First-principles data

PdSc2S (#63) by r²SCAN → 3d-projected local density of states at the Fermi level per eV per scandium atom 0.70, 4d-projected local density of states at the Fermi level per eV per palladium atom 0.13, 3p-projected local density of states at the Fermi level per eV per sulfur atom 0.050
Al2ZnMn (#139) by r²SCAN → 3d-projected local density of states at the Fermi level per eV per manganese atom 0.48, 3d-projected local density of states at the Fermi level per eV per zinc atom 0.009, 3p-projected local density of states at the Fermi level per eV per aluminum atom 0.12
Al5Mn2Y (#139) by r²SCAN → 4d-projected local density of states at the Fermi level per eV per yttrium atom 0.38, 3d-projected local density of states at the Fermi level per eV per manganese atom 0.53, 3p-projected local density of states at the Fermi level per eV per aluminum atom 0.16
CuRhNi2 (#139) by r²SCAN → 3d-projected local density of states at the Fermi level per eV per nickel atom 0.98, 4d-projected local density of states at the Fermi level per eV per rhodium atom 1.20, 3d-projected local density of states at the Fermi level per eV per copper atom 0.33
Zn17Yb2 (#166) by r²SCAN → 5d-projected local density of states at the Fermi level per eV per ytterbium atom 0.83, 4f-projected local density of states at the Fermi level per eV per ytterbium atom 1.53, 3d-projected local density of states at the Fermi level per eV per zinc atom 0.007
Sc6NS2 (#14) by r²SCAN → 3d-projected local density of states at the Fermi level per eV per scandium atom 0.96, 2p-projected local density of states at the Fermi level per eV per nitrogen atom 0.070, 3p-projected local density of states at the Fermi level per eV per sulfur atom 0.058
Co4Y2Ge3P (#99) by r²SCAN → 4d-projected local density of states at the Fermi level per eV per yttrium atom 0.44, 3d-projected local density of states at the Fermi level per eV per cobalt atom 0.64, 4s-projected local density of states at the Fermi level per eV per germanium atom 0.022, 4p-projected local density of states at the Fermi level per eV per germanium atom 0.19, 3p-projected local density of states at the Fermi level per eV per phosphorus atom 0.15
AlCuPt2La (#119) by r²SCAN → 5d-projected local density of states at the Fermi level per eV per lanthanum atom 0.43, 4f-projected local density of states at the Fermi level per eV per lanthanum atom 0.079, 5d-projected local density of states at the Fermi level per eV per platinum atom 0.22, 3d-projected local density of states at the Fermi level per eV per copper atom 0.12, 3p-projected local density of states at the Fermi level per eV per aluminum atom 0.45
Y3GeTe2 (#12) by r²SCAN+rVV10 → 4d-projected local density of states at the Fermi level per eV per yttrium atom 0.56, 4s-projected local density of states at the Fermi level per eV per germanium atom 0.003, 4p-projected local density of states at the Fermi level per eV per germanium atom 0.083, 5s-projected local density of states at the Fermi level per eV per tellurium atom 0.003, 5p-projected local density of states at the Fermi level per eV per tellurium atom 0.064
AlY4Ge8 (#25) by r²SCAN → 4d-projected local density of states at the Fermi level per eV per yttrium atom 0.37, 3p-projected local density of states at the Fermi level per eV per aluminum atom 0.091, 4s-projected local density of states at the Fermi level per eV per germanium atom 0.029, 4p-projected local density of states at the Fermi level per eV per germanium atom 0.19
Mg6Zn5Sn (Immm) by r²SCAN → 3d-projected local density of states at the Fermi level per eV per zinc atom 0.005, 5s-projected local density of states at the Fermi level per eV per tin atom 0.034, 5p-projected local density of states at the Fermi level per eV per tin atom 0.39
NiLuGe2 (#71) by r²SCAN → 5d-projected local density of states at the Fermi level per eV per lutetium atom 0.43, 4f-projected local density of states at the Fermi level per eV per lutetium atom 0.002, 3d-projected local density of states at the Fermi level per eV per nickel atom 0.34, 4s-projected local density of states at the Fermi level per eV per germanium atom 0.034, 4p-projected local density of states at the Fermi level per eV per germanium atom 0.21
PtNb2 (#136) by r²SCAN → 4d-projected local density of states at the Fermi level per eV per niobium atom 1.01, 5d-projected local density of states at the Fermi level per eV per platinum atom 0.54
LuNiP (P63/mmc) by r²SCAN → 5d-projected local density of states at the Fermi level per eV per lutetium atom 0.51, 4f-projected local density of states at the Fermi level per eV per lutetium atom 0.002, 3d-projected local density of states at the Fermi level per eV per nickel atom 0.34, 3p-projected local density of states at the Fermi level per eV per phosphorus atom 0.16
Fe4TaZr3 (#123) by r²SCAN → 4d-projected local density of states at the Fermi level per eV per zirconium atom 0.37, 5d-projected local density of states at the Fermi level per eV per tantalum atom 0.54, 3d-projected local density of states at the Fermi level per eV per iron atom 0.38
HgNa3Cs (#11) by r²SCAN → 5d-projected local density of states at the Fermi level per eV per mercury atom 0.005
Ga3PdSc3 (#12) by r²SCAN → 3d-projected local density of states at the Fermi level per eV per scandium atom 0.71, 4d-projected local density of states at the Fermi level per eV per palladium atom 0.18, 4s-projected local density of states at the Fermi level per eV per gallium atom 0.015, 4p-projected local density of states at the Fermi level per eV per gallium atom 0.28
CuPt6W (#123) by r²SCAN → 5d-projected local density of states at the Fermi level per eV per tungsten atom 0.39, 5d-projected local density of states at the Fermi level per eV per platinum atom 0.58, 3d-projected local density of states at the Fermi level per eV per copper atom 0.16
ordered Hf0.5Zr2.5In (#55) by r²SCAN → 5d-projected local density of states at the Fermi level per eV per hafnium atom 0.74, 4d-projected local density of states at the Fermi level per eV per zirconium atom 0.79, 5s-projected local density of states at the Fermi level per eV per indium atom 0.013, 5p-projected local density of states at the Fermi level per eV per indium atom 0.19
GaZn3Ca2Ge4 (#115) by r²SCAN → 3d-projected local density of states at the Fermi level per eV per calcium atom 0.11, 3d-projected local density of states at the Fermi level per eV per zinc atom 0.008, 4s-projected local density of states at the Fermi level per eV per gallium atom 0.085, 4p-projected local density of states at the Fermi level per eV per gallium atom 0.088, 4s-projected local density of states at the Fermi level per eV per germanium atom 0.038, 4p-projected local density of states at the Fermi level per eV per germanium atom 0.19
CdPd2Pr2 (#127) by r²SCAN → 5d-projected local density of states at the Fermi level per eV per praseodymium atom 0.99, 4d-projected local density of states at the Fermi level per eV per palladium atom 0.11, 4d-projected local density of states at the Fermi level per eV per cadmium atom 0.007
PdRuTi2 (#123) by r²SCAN → 3d-projected local density of states at the Fermi level per eV per titanium atom 1.24, 4d-projected local density of states at the Fermi level per eV per ruthenium atom 0.33, 4d-projected local density of states at the Fermi level per eV per palladium atom 0.50
Co3Zr4Ge (#6) by r²SCAN → 4d-projected local density of states at the Fermi level per eV per zirconium atom 0.56, 3d-projected local density of states at the Fermi level per eV per cobalt atom 0.47, 4s-projected local density of states at the Fermi level per eV per germanium atom 0.020, 4p-projected local density of states at the Fermi level per eV per germanium atom 0.27
RuNbB3 (#63) by r²SCAN → 4d-projected local density of states at the Fermi level per eV per niobium atom 0.60, 4d-projected local density of states at the Fermi level per eV per ruthenium atom 0.96, 2p-projected local density of states at the Fermi level per eV per boron atom 0.069